DFT results

At the r²SCAN level, Ca2Rh3Al9 (C2/c) shows a V/N of 17 Å³/atom.
According to PBEsol, O₆Sc₂SnZn (#146) (+1% axial strain in the [0001] direction) has a V/N of 12 Å³/atom.
At the HSE06 level, PRb₂SbSn₂ (#156) shows a V/N of 35 Å³/atom.
At the PBEsol level, BIrO₃ (#167) shows a V/N of 9 Å³/atom.
According to r2SCAN+U, BMg₂O₅V (#55) has a V/N of 9 Å³/atom.
At the r²SCAN level, Cu₂Ni₇ (#12) shows a V/N of 11 Å³/atom.
At the r²SCAN level, GaScSr (#129) shows a V/N of 29 Å³/atom.
According to r2SCAN+rVV10, Mn₃Si₂Te₆ (#163) has a V/N of 28 Å³/atom.
According to BEEF-vdW, AuBa₂S₆Sc (#225) has a V/N of 25 Å³/atom.
According to r²SCAN, Ag₃Li (#139) has a V/N of 17 Å³/atom.
At the r2SCAN+rVV10 level, K₂Li₂SeTe (#26) shows a V/N of 26 Å³/atom.
At the r2SCAN+U level, elpasolite-type F₆FeK₂Li shows a V/N of 13 Å³/atom.